First-principles data

orthorhombic Ba₂MgBi₂ in Ibam, #72 | r2SCAN with spin–orbit coupling (remark: The undoped crystal's own electrons and holes change the coefficient by 10 μV/K or more up to 10¹⁸ per cm³ at 600 K and up to 10¹⁹ at 900 K, and the second set's often at heavier doping and lower temperature too. Those values hang on the gap, and on giving electrons and holes the same relaxation time. r2SCAN usually makes a gap too narrow. HSE06 gives these bands a gap of 0.51 eV) | undoped conductivity over relaxation time (a, 300 K) 0.00016 ×10¹⁸ per Ω m s | undoped conductivity over relaxation time (a, 600 K) 0.041 ×10¹⁸ per Ω m s | undoped conductivity over relaxation time (a, 900 K) 0.40 ×10¹⁸ per Ω m s | undoped conductivity over relaxation time (b, 300 K) 0.00064 ×10¹⁸ per Ω m s | undoped conductivity over relaxation time (b, 600 K) 0.10 ×10¹⁸ per Ω m s | undoped conductivity over relaxation time (b, 900 K) 0.72 ×10¹⁸ per Ω m s
NiPtAl2 in P4/mmm | r²SCAN | states at Fermi level with spin-orbit coupling 0.41 per eV per atom | cohesive energy with spin-orbit coupling 5.03 eV/atom
monoclinic HfZrAl₃ in C2, #5, 4/4 superlattice | GGA-PBEsol | volume 18.0 Å³/atom
tetragonal ZrTiPd₂Cu₂Al₂ in P4̄m2, #115, uniaxial [001] strain of +1.5% | SevenNet-l3i5 (machine-learned potential) | volume 15.3 Å³/atom
cubic Xe(100)/stannite Ag₂ZnSnS₄(001) junction | r2SCAN+rVV10 with HSE06 band edges | valence offset (film less substrate) -2.80 eV | conduction offset (film less substrate) 2.85 eV
triclinic VNi₄Pt₄ in P1, #1 | r²SCAN | energy of formation -0.23 eV/atom
a-Al–Hf–O–N (22.9 at.% Al, 18.7 at.% Hf, 31.5 at.% O and 26.9 at.% N) | r2SCAN+rVV10 (remark: a learned potential made the glass) | density 6.741 g/cm³ | Young's modulus 169.315 GPa | mean coordination of the cations 4.921 | mean bond length 1.992 Å | formation energy -2.504 eV/atom
monoclinic ZrI₂Br in C2/m, #12 | r2SCAN+D4 | energy of formation -1.24 eV/atom